{"compound": "lanthanum gallium silicide La3GaSi3", "space_group": "Imm2, No. 44", "method": "r²SCAN", "plasma frequency ωp [eV]": 2.82, "RMS Fermi velocity [×10⁵ m/s]": 4.10, "ρ0 × λ [×10⁻¹⁶ Ω m²]": 26.8, "ωp,min [eV]": 2.10, "ωp,max [eV]": 3.67, "electrical resistivity times electron mean free path (ρ·λ) for transport along the best axis [×10⁻¹⁶ Ω m²]": 17.3}
{"compound": "strontium iridium chloride SrIrCl6", "space_group": "C2/c, No. 15", "method": "r2SCAN+rVV10", "plasma frequency ωp [eV]": 0.79, "RMS Fermi velocity [×10⁵ m/s]": 1.10, "ρ0 × λ [×10⁻¹⁶ Ω m²]": 96.8, "ωp,min [eV]": 0.57, "ωp,max [eV]": 0.98, "electrical resistivity times electron mean free path (ρ·λ) for transport along the best axis [×10⁻¹⁶ Ω m²]": 66.4}